Calculated properties

## calcium bismuthide (0001) surface [P-3m1, #164]
r²SCAN+rVV10 results
surface energy per unit area: 0.54 J/m^2

## GeMoO4 (1 1 0) surface [P21212, #18]
r²SCAN+U results
surface energy per unit area: 1.21 J/m^2

## Zr7P4 (1 0 0) surface [C2/m, #12], outermost layer Zr, subsurface Zr and ZrP
DFT (r2SCAN) results
surface energy per unit area: 1.89 J/m^2

## Ba3AgCdS3F3 (1 0 6) surface [Pmmn, #59]
DFT (r2SCAN) results
surface energy per unit area: 0.50 J/m^2

## Ho2Pd2In (1 0 0) surface [P4/mbm, #127]
DFT (r2SCAN) results
surface energy per unit area: 1.35 J/m^2

## HfZr2O (1 1 2) surface [Pnna, #52]
DFT (r2SCAN) results
surface energy per unit area: 1.99 J/m^2

## LiNb2O5 [P1], (10-1) surface
DFT (r2SCAN) results
remark: may be polar
surface energy per unit area: 0.91 J/m^2

## Y2Ru2Si2C (0 0 1) surface [C2/m, #12], outermost layer Si, subsurface Ru
DFT (r2SCAN) results
surface energy per unit area: 2.01 J/m^2

## Na5Mg10In4GaTe20 [I-4], (122) surface
r²SCAN+rVV10 results
surface energy per unit area: 0.41 J/m^2

## Sr2TiRuO6 (1 1 3) surface [P4/mmm, #123]
DFT (r2SCAN) results
surface energy per unit area: 1.46 J/m^2

## ZrSi2-type hafnium digermanide (1 1 0) surface, 3.7 Å thin film
DFT (r2SCAN) results
surface energy per unit area: 1.60 J/m^2

## Nb5CuSn3 [P63/mcm], (0001) surface
r²SCAN+rVV10 results
remark: perhaps lowered by a distortion
surface energy per unit area: 2.00 J/m^2